- hexagonal cobalt carbodiimide in P6$_{3}$/mmc, hexagonal: AM05 unit-cell volume 68.34 Å³, number of formula units Z 2